Computed values

WC run on ZnNi2Ga (P4/mmm, tetragonal) finished: density of states within about 0.2 eV of the Fermi level = 0.546 states/eV per atom, mean Fermi velocity = 4.686 10⁵ m/s